[HSE] MgZn2Se3 [Cc, no. 9], Al-for-Mg substitution (AlMg): (+/0) CTL above the VBM = 2.75 eV, (+/0) CTL below the CBM = 0.03 eV
[r2SCAN with HSE06 band edges] Ag2Al2SeS3 [C2, no. 5], F-for-S substitution (FS), 4c position, (x, y, z) = (0.25, 0.27, 0.7): (+/−) CTL above the VBM = 2.10 eV, (+/−) CTL below the CBM = 0.81 eV
[HSE] ordered Hf0.5Ti0.5O2 [I41/a, no. 88], interstitial H (H_{i}): (+/0) CTL above the VBM = 3.77 eV, (+/0) CTL below the CBM = 1.19 eV, (0/−) CTL above the VBM = 4.61 eV, (0/−) CTL below the CBM = 0.35 eV
[r2SCAN with HSE06 band edges] Cs3LiTi7O16 [P1], Li vacancy (remark: further charges may be stable): (3+/0) CTL above the VBM = 0.76 eV, (3+/0) CTL below the CBM = 3.80 eV, (0/−) CTL above the VBM = 1.01 eV, (0/−) CTL below the CBM = 3.55 eV
[DD-RSH-CAM] ordered ZnSe0.75S0.25 [R3m, no. 160], antisite S on the Zn sublattice (SZn), Wyck. 3a, frac. coords. 0 0 0: (2+/+) CTL above the VBM = 0.23 eV, (2+/+) CTL below the CBM = 2.86 eV, (+/0) CTL above the VBM = 0.68 eV, (+/0) CTL below the CBM = 2.42 eV, (0/2−) CTL above the VBM = 1.83 eV, (0/2−) CTL below the CBM = 1.26 eV
[HSE] DyPS4 [I41/acd, no. 142], S self-interstitial (S_{i}) (remark: 4f levels left out): (2+/0) CTL above the VBM = 0.88 eV, (2+/0) CTL below the CBM = 2.33 eV, (0/2−) CTL above the VBM = 2.51 eV, (0/2−) CTL below the CBM = 0.70 eV
[r2SCAN+rVV10 with HSE06 band edges] C11H16Cl3N5Pd [P-1, no. 2], C vacancy (VC), on the 2i (0.05, 0.22, 0.07) site (remark: further charges may be stable): (−/2−) CTL above the VBM = 3.53 eV, (−/2−) CTL below the CBM = 0.33 eV
[DD-RSH-CAM] ordered Mg0.75Zn0.25Se [P-43m, no. 215], antisite Mg on the Zn sublattice (MgZn) (remark: further charges may be stable): (2+/0) CTL above the VBM = 0.11 eV, (2+/0) CTL below the CBM = 4.01 eV
[HSE] Ca6GaN5 [P63/mcm], N on Ga's site (remark: further charges may be stable): (2+/+) CTL above the VBM = 1.53 eV, (2+/+) CTL below the CBM = 0.10 eV, (+/0) CTL above the VBM = 1.60 eV, (+/0) CTL below the CBM = 0.03 eV
[r²SCAN] CaF2 [Fm-3m], O on F's site: (0/−) CTL above the VBM = 3.07 eV
[HSE] 4H-SiC [P63mc], N on C's site next to Sc on Si's site (remark: at or just beyond a band edge in HSE06): (+/0) CTL above the VBM = -0.02 eV, (+/0) CTL below the CBM = 3.16 eV
[DD-RSH-CAM] AcBi3S6 [P21/m, no. 11], S vacancy (VS), 2e Wyckoff site, (x, y, z) = (0.1, 0.25, 0.93) (remark: further charges may be stable): (2+/0) CTL above the VBM = 1.23 eV, (2+/0) CTL below the CBM = 0.87 eV
[r2SCAN with HSE06 band edges] brannerite CdV2O6, Li-for-Cd substitution (Li_{Cd}) (remark: further charges may be stable): (+/−) CTL above the VBM = 0.90 eV, (+/−) CTL below the CBM = 2.79 eV
[HSE] rutile-type ZnF2, S-for-F substitution (SF) (remark: further charges may be stable): (3+/0) CTL above the VBM = 1.86 eV, (3+/0) CTL below the CBM = 4.30 eV, (0/−) CTL above the VBM = 3.58 eV, (0/−) CTL below the CBM = 2.57 eV
[r2SCAN with HSE06 band edges] sphalerite ZnSe, Cu-for-Zn substitution (CuZn) (remark: further charges may be stable): (0/−) CTL above the VBM = 1.12 eV, (0/−) CTL below the CBM = 1.29 eV [measured: ZnSe (F-43m): defect level above the valence band = 650 meV (for Cu, acceptor), defect level below the conduction band = 1.98 eV (single crystal, for Cu, acceptor, Cu on Zn site, singly negative to neutral)]
[HSE] cubic Sc2O3 [Ia-3, no. 206], Sc vacancy (VSc) (remark: the host may rearrange around v_Sc(+2); the host may rearrange around v_Sc(+1); a lower state of v_Sc(+2) may be missing): (2+/+) CTL above the VBM = 0.69 eV, (2+/+) CTL below the CBM = 5.01 eV